Computed values

trigonal NaYMg2S4 [P-3m1, No. 164] | r2SCAN | net moment per formula unit 0.00 μB
triclinic MoBr2Cl4 [P-1, No. 2] | HSEsol | magnetic moment 0.00 μB per formula unit
rhombohedral VCl3 (vanadium trichloride) [R-3, No. 148] | rSCAN | net magnetic moment 2.0 μB per formula unit
triclinic PbSn2F6 [P-1, No. 2] | r2SCAN+rVV10 | total magnetic moment per formula unit 0.00 μB
ZrTa2Al4 [I4/mmm] | r2SCAN | magnetic moment 0.00 μB/formula unit
C15 ZrIr2 | r2SCAN | total spin moment per formula unit 0.00 μB
triclinic Li14Zn12N13 [P1, No. 1] | r2SCAN | magnetic moment per formula unit 0.00 μB
cubic In7AlSb8 [F-43m, No. 216] | r2SCAN+rVV10 | net magnetic moment 0.00 μB per formula unit
Co3Ga2 [P4/mmm] | r2SCAN (remark: doubtful) | total magnetic moment per formula unit 2.86 μB
trigonal In4Ga8O15(AsO4)2 [P321, No. 150] | r2SCAN+rVV10 | total spin moment 0.00 μB/formula unit
orthorhombic CrFe2B12 [Pnnm, No. 58] | r2SCAN | magnetic moment 0.00 μB/formula unit
Tl2BaNbBr8 [P2/m] | r2SCAN+rVV10 | total spin moment 0.00 μB per formula unit